Simulation summary

We ran SevenNet-0 (machine-learned potential) on YIn3O6 [R3] and found that its unit cell volume (hexagonal axes, 30 atoms) is 411.8 Å³.
When Li2In2SiS6 [Cc] is calculated with rVV10, the unit cell volume is 982.1 Å³ and the number of formula units Z is 4.
When half-Heusler TiRhSb is calculated with PBEsol, the unit cell volume (Z = 4) is 223.3 Å³ and the volume per atom is 18.61 Å³.
When monoclinic ZnCd₃S₄ [Cm] is calculated with Stillinger-Weber (force field), the unit cell volume is 376.1 Å³ and the number of atoms in the cell is 16.
When orthorhombic Li₃FeN₂ (lithium iron nitride) [Ibam] is calculated with PBEsol, the unit cell volume (Z = 4) is 206.0 Å³ and the volume per atom is 8.585 Å³.
We ran LDA on VNi2Zn [P4/mmm] and found that its unit cell volume is 44.43 Å³, its number of atoms in the cell is 4 and its volume per atom is 11.11 Å³.
When trigonal Sr₃Zn₆AsP₂Sb₃ [P31m] is calculated with revPBE, the unit cell volume is 385.0 Å³ and the number of formula units Z is 1.
We ran PBEsol on monoclinic BaCu₄P₂ [C2/m] and found that its unit cell volume (14 atoms) is 233.2 Å³ and its volume per atom is 16.66 Å³.